compound	space group	functional	remark	result
In3AsSb2	I-4m2, tetragonal	r2SCAN	-	unit-cell volume 395.2 Å³; number of atoms in the cell 12; volume per atom 32.93 Å³
TaMo3Se7Te	P3m1, trigonal	r²SCAN+D3(BJ)	-	unit-cell volume (12 atoms) 256.8 Å³
SrMgSSe	R3m	TM	-	unit-cell volume (hexagonal axes, 12 atoms) 280.9 Å³
Ti3AlN4	Pm-3m, cubic	SevenNet-l3i5 (machine-learned potential)	-	unit-cell volume (Z = 1) 75.46 Å³
Cd2GeSiAs4	P1	PBEsol	doubtful: two programs disagree under PBEsol	unit-cell volume 397.0 Å³; number of formula units Z 2; volume per atom 24.82 Å³
B1 lead monotelluride	-	PBEsol	-	unit-cell volume (8 atoms) 265.7 Å³
Hf2ZrC2N	P-3m1	MACE-MPA-0 (machine-learned potential)	-	unit-cell volume (6 atoms) 74.75 Å³; volume per atom 12.46 Å³
hexagonal vanadium diboride	-	PBEsol	-	unit-cell volume (3 atoms) 23.05 Å³
SnGe	P6_3mc, hexagonal	PBEsol	-	unit-cell volume 114.0 Å³; number of atoms in the cell 4; volume per atom 28.49 Å³
TeO2	C2	BEEF-vdW	doubtful: it relaxed to a cell whose proportions differ from the given one's by over 8%	unit-cell volume (Z = 4) 207.9 Å³; volume per atom 17.32 Å³
Ti4CuSi4	C2/m	PBEsol	-	unit-cell volume 256.7 Å³; number of atoms in the cell 18; volume per atom 14.26 Å³
YInGa6N8	C2/m, monoclinic	r2SCAN	-	unit-cell volume (Z = 2) 340.8 Å³
RhTeBr	P3m1	vdW-DF	-	unit-cell volume (3 atoms) 84.94 Å³; volume per atom 28.31 Å³
Na2TiTeO6	R-3, rhombohedral	MACE-MPA-0 (machine-learned potential)	-	unit-cell volume (hexagonal axes) 343.7 Å³; number of formula units Z 3
Y3PtGa3Si2	P-62m, hexagonal	r²SCAN+SOC	-	unit-cell volume (Z = 1) 173.3 Å³; volume per atom 19.26 Å³
Be2SeS	P-4m2, tetragonal	SCAN+rVV10	-	unit-cell volume 62.49 Å³; number of formula units Z 1
Sn2SeTe	R-3m, rhombohedral	PBEsol	-	unit-cell volume (hexagonal axes, 24 atoms) 686.5 Å³
Li2Mn3C2	Pbam, orthorhombic	PBE	-	unit-cell volume 127.3 Å³; number of atoms in the cell 14; volume per atom 9.090 Å³
TiSi3C4	R3m, rhombohedral	r2SCAN	-	unit-cell volume (hexagonal axes, 24 atoms) 264.2 Å³
HfTi5N6	P-1, triclinic	PBE	doubtful: it relaxed to a cell whose proportions differ from the given one's by over 8%	unit-cell volume 120.1 Å³; number of formula units Z 1
Rb2LiYF6	Fm-3m, cubic	PBEsol	-	unit-cell volume 617.0 Å³; number of formula units Z 4
NiIn	P6_3/mmc, hexagonal	PBEsol	-	unit-cell volume (4 atoms) 68.22 Å³
HfTi2S5Se	P3m1, trigonal	LDA	-	unit-cell volume (Z = 1) 169.7 Å³; volume per atom 18.85 Å³
lead metastannate	P4mm, tetragonal	PBEsol	-	unit-cell volume 68.73 Å³; number of atoms in the cell 5